Computed values

When Ta3Si [I-4] is calculated with r2SCAN+SOC, the cell volume V (Z = 8) is 537.5 Å³ and the volume per atom is 16.80 Å³.